Simulation summary

* ordered W$_{0.5}$Mo$_{0.5}$SSe in P3m1, trigonal, arsenic replacing selenium (next to 3 Mo), 1 in 8: SevenNet-0+D3(BJ) (machine-learned potential) ΔE$_{sub}$ 0.93 eV
* Cmcm CaTi$_{2}$O$_{4}$(001) deposited on Pnma TiSi(110): r2SCAN+rVV10 ideal work of separation (W$_{sep}$) 1.90 J/m2, shortest interatomic distance across the interface 1.97 angstrom, work function difference (CaTi$_{2}$O$_{4}$ minus TiSi) -1.47 eV
* MnAg$_{2}$SiS$_{4}$ in I$\bar{4}$2m, tetragonal: r2SCAN and HSE06 stiffness coefficient c$_{11}$ 79.2 GPa, stiffness coefficient c$_{12}$ 57.6 GPa, stiffness coefficient c$_{13}$ 55.6 GPa, stiffness coefficient c$_{33}$ 85.9 GPa, stiffness coefficient c$_{44}$ 19.0 GPa, stiffness coefficient c$_{66}$ 25.6 GPa
* PbFe$_{2}$Sr$_{3}$O$_{9}$ in P$\bar{3}$m1, trigonal: r²SCAN average DOS within approximately ±0.4 eV of the Fermi level 0.098 states/eV per atom, electron spin polarization in an energy window around E$_{F}$ 78.97 %, maximum site-projected spin moment 3.433 μB
* Ir$_{2}$Mg$_{3}$P$_{2}$ in Cmcm, orthorhombic: r²SCAN volume-normalised absorption cross-section of a small spherical particle in water over 400–700 nm 17 μm²/μm³, volume-normalised absorption cross-section of a small spherical particle in water over 700–1350 nm 6.0 μm²/μm³
* PbSbO2Cl in Cmcm, electrons: r2SCAN + spin-orbit coupling (S²σ/τ)_max at T = 900 K subject to abs(S) ≥ 100 μV/K 13 ×10¹⁰ W/(m K² s)
* NiWP$_{2}$ in P6$_{3}$/mmc, hexagonal, holes: r2SCAN + spin-orbit coupling (remark: The undoped crystal's own electrons and holes change the coefficient by 10 μV/K or more up to 10²¹ per cm³ at 300 K, up to 10²¹ at 600 K and up to 10²¹ at 900 K, and the second set's often at heavier doping and lower temperature too. Those values, of which some even have their sign reversed, hang on the overlap, and on giving electrons and holes the same relaxation time. r2SCAN can close a real gap. HSE06 gives these bands no gap) Seebeck coefficient S at T = 300 K and doping concentration 1e+18 cm⁻³ -2 μV K⁻¹, Seebeck coefficient S at T = 300 K and doping concentration 1e+19 cm⁻³ -2 μV K⁻¹, Seebeck coefficient S at T = 300 K and doping concentration 1e+20 cm⁻³ -2 μV K⁻¹
* LaSi in Cmcm, orthorhombic: r²SCAN bulk elastic modulus 66 GPa
* P2$_{1}$/m MoTe$_{2}$(001) deposited on P$\bar{6}$m2 MoP(10$\bar{1}$1): r2SCAN+rVV10 ideal work of separation (W$_{sep}$) 1.25 J/m2, shortest interatomic distance across the interface 2.67 angstrom, work function difference (MoTe$_{2}$ minus MoP) 0.311 eV
* famatinite (Cu$_{3}$SbS$_{4}$), n-type conduction: HSE06 + spin-orbit coupling Seebeck coefficient S at T = 900 K and doping concentration 1e+18 cm⁻³ -18 μV K⁻¹, Seebeck coefficient S at T = 900 K and doping concentration 1e+19 cm⁻³ -156 μV K⁻¹, Seebeck coefficient S at T = 900 K and doping concentration 1e+20 cm⁻³ -214 μV K⁻¹, Seebeck coefficient S at T = 900 K and doping concentration 1e+21 cm⁻³ -85 μV K⁻¹
* AlFe$_{3}$Ho$_{2}$ in R$\bar{3}$m, rhombohedral: r²SCAN formation energy from the elements -0.17 eV per atom
* GaSr$_{3}$P$_{3}$ in Cmce, orthorhombic: HSE06 + spin-orbit coupling thermoelectric power of the undoped crystal at 900 K -297 μV K⁻¹
* P213 RhSi(111) on P63/mmc WSe2(0001): r2SCAN+rVV10 shortest interatomic distance across the interface 2.56 angstrom, interfacial dipole shift 0.667 eV
* La3Pt2Al4 in C2/m: r²SCAN imaginary dielectric function ε$_{2}$ (interband only) at 0.5 eV 79, imaginary dielectric function ε$_{2}$ (interband only) at 0.75 eV 51, imaginary dielectric function ε$_{2}$ (interband only) at 1 eV 35, imaginary dielectric function ε$_{2}$ (interband only) at 1.25 eV 28, imaginary dielectric function ε$_{2}$ (interband only) at 1.5 eV 24, imaginary dielectric function ε$_{2}$ (interband only) at 2 eV 16
* Co$_{9}$TiTa$_{2}$ in P$\bar{3}$m1, trigonal, +3% biaxial strain in the (0001) plane: GGA-PBEsol lowest optical-branch frequency at the BZ center (negative for an imaginary mode) 96.22 cm^-1
* ludwigite-type Ni$_{2}$AlO$_{5}$B: r2SCAN+U formation energy relative to the convex hull 0.0 meV/atom, density ρ 4.87 g/cm^3; vs expt.: density = 4.65 g/cm³ (X-ray density, X-ray diffraction)
* ordered SnAs$_{0.75}$P$_{0.25}$ in P4/mmm, tetragonal: r²SCAN worst-axis ρ$_{0λ}$ 9.94 ×10⁻¹⁶ Ω m²
* rhombohedral AlLaO$_{3}$ in R$\bar{3}$c, rhombohedral, migration of the titanium interstitial, +4 charge state: HSE (remark: In r2SCAN a form with the displaced host atom further from the guest, or the host further rearranged, lies up to 0.3 eV below the lowest compact form) migration barrier for 3D diffusion 2.42 eV
* Zn$_{2}$La$_{2}$Ge in C2/m, monoclinic: r²SCAN Ge 4s PDOS per atom integrated over occupied states 1.5, centre of gravity of the occupied Ge 4s states with respect to the Fermi energy -8.46 eV, Ge 4p PDOS per atom integrated over occupied states 3.5, centre of gravity of the occupied Ge 4p states with respect to the Fermi energy -2.21 eV
* MgY$_{2}$Se$_{4}$ in Fd$\bar{3}$m, cubic, native selenium interstitial: r2SCAN+rVV10 with HSE06 band edges (+2/+1) double donor level above the valence band 0.06 eV, (+2/+1) double donor level below the conduction band 2.11 eV, (+1/0) donor level above the valence band 0.47 eV, (+1/0) donor level below the conduction band 1.70 eV
* irarsite (IrAsS) in P2$_{1}$3, cubic: r²SCAN density ρ 10.13 g/cm^3, average nearest-neighbor distance ⟨d$_{NN}$⟩ 2.347 angstrom, lattice parameter a 5.811 angstrom, ⟨d$_{NN}$⟩ (Ir site, 6-fold coordination) 2.429 angstrom; vs expt.: IrAsS (pyrite-type derivative): density = 10.23 g/cm³ (298 K, X-ray density)
* Zr6C5 in C2/m: r²SCAN bulk elastic modulus 192 GPa
* Bi$_{2}$O$_{6}$S(001) surface in C2/c, monoclinic, terminated by Bi over O: r²SCAN mean in-plane tensile surface stress 0.0 N/m
* La$_{2}$O in P4/mmm, tetragonal: r²SCAN (remark: without LO-TO splitting) ω$_{max}$(Γ) 283 cm^-1
* LiNd2OsO6 in P21/c: r²SCAN bulk elastic modulus 123 GPa
* SnNbHf(001) surface in I4/mmm, tetragonal, 22.7 Å film: LDA vacuum work function 4.40 eV
* Te$_{2}$Se in R3m, rhombohedral: r2SCAN+rVV10 shear modulus 13.3 GPa, Young's modulus of elasticity 34.5 GPa, Poisson ratio 0.29, density ρ 5.98 g/cm^3, B 25.8 GPa, universal anisotropic index 2.1
* Ba2SrCa in F-43m: GGA-PBEsol lowest optical-branch frequency at the BZ center (negative for an imaginary mode) 66.40 cm^-1
* baddeleyite-type TiO$_{2}$ in P2$_{1}$/c, monoclinic, sulfur replacing oxygen, site 4e at 0.05 0.74 0.54, in the growth that favours it most: r2SCAN with HSE06 band edges (remark: further charges may be stable) defect formation energy at the valence band maximum (q = +4) -5.68 eV, defect formation energy at the valence band maximum (q = 0) 2.66 eV
* UCa$_{2}$Tl$_{2}$S$_{6}$ in C2/m, monoclinic: r2SCAN+rVV10 computed band gap E$_{g}$ 1.15 eV
* Ga$_{5}$Yb in I4/mmm, tetragonal: r2SCAN + spin-orbit coupling (remark: The undoped crystal's own electrons and holes change the coefficient by 10 μV/K or more up to 10²¹ per cm³ at 300 K, up to 10²¹ at 600 K and up to 10²¹ at 900 K, and the second set's often at heavier doping and lower temperature too. Those values, of which some even have their sign reversed, hang on the overlap, and on giving electrons and holes the same relaxation time. r2SCAN can close a real gap) Seebeck coefficient along a at zero doping and T = 300 K -27 μV K⁻¹, Seebeck coefficient along a at zero doping and T = 600 K -32 μV K⁻¹, Seebeck coefficient along a at zero doping and T = 900 K -29 μV K⁻¹, S$_{c}$ (undoped, 300 K) -22 μV K⁻¹, S$_{c}$ (undoped, 600 K) -34 μV K⁻¹, S$_{c}$ (undoped, 900 K) -37 μV K⁻¹
* TlNaN in C2/m, monoclinic: r²SCAN N_6s(E$_{F}$) of Tl in states/(eV·Tl atom) 0.10, N_6p(E$_{F}$) of Tl in states/(eV·Tl atom) 0.39, N_2p(E$_{F}$) of N in states/(eV·N atom) 0.39